According to r2SCAN+rVV10, PbBiReO7 (R-3) has a volume of the conventional unit cell (hexagonal axes) of 987.6 Å³, a number of formula units Z of 6 and a volume per atom of 16.46 Å³.

According to r2SCAN+rVV10, AuBaAs (#187) has a volume of the unit cell (3 atoms) of 81.18 Å³ and a volume per atom of 27.06 Å³.

At the DFT-r2SCAN level, IrFe₈ (#139) shows a unit-cell volume (18 atoms) of 218.8 Å³ and a volume per atom of 12.16 Å³.

At the DFT (LDA) level, ordered Cs₀.₅Rb₀.₅SnCl₃ (#123) shows a cell volume V (10 atoms) of 319.8 Å³ and a volume per atom of 31.98 Å³.

According to DFT-r2SCAN, Sc₃SbTe₃ (#47) has a unit cell volume of 201.1 Å³ and a number of atoms in the cell of 7.

At the PBEsol+D3 level, ordered Mg₀.₂₅Zn₀.₂₅Hg₀.₅S₀.₂₅Te₀.₇₅ (#38) shows a unit cell volume (16 atoms) of 470.8 Å³.

According to DFT-PBEsol, Ag₂BaSiTeS₂Se (#8) has a unit-cell volume of 398.5 Å³ and a number of atoms in the cell of 16.

According to BLYP, B2 TiZn (Pm-3m) has a unit-cell volume of 32.40 Å³, a number of formula units Z of 1 and a volume per atom of 16.20 Å³.

According to MACE-MPA-0 (machine-learned potential), CaPbHf2O6 (Pmm2) has a unit cell volume (Z = 1) of 143.3 Å³.

At the DFT-HSE06 level, CsCNSe (#62) shows a cell volume V of 473.1 Å³, a number of atoms in the cell of 16 and a volume per atom of 29.57 Å³.

According to DFT-HSE06, PtRhHf (#194) has a unit cell volume (6 atoms) of 97.40 Å³.

At the DFT-r2SCAN level, Rh₂TaHf₃ (#123) shows a unit cell volume (6 atoms) of 108.2 Å³.

At the r2SCAN+rVV10 level, Ca5Sn2As6 (Pbam) shows a cell volume V (Z = 2) of 660.9 Å³.

At the DFT-PBEsol level, Ru₄GeSi (#187) shows a cell volume of 80.11 Å³, a number of formula units Z of 1 and a volume per atom of 13.35 Å³.

According to r2SCAN+U, TlGdW2O8 (C2/c) has a conventional cell volume of 651.8 Å³ and a number of formula units Z of 4.

According to r2SCAN+rVV10, orthorhombic germanium monosulfide has a unit cell volume of 168.6 Å³ and a number of formula units Z of 4.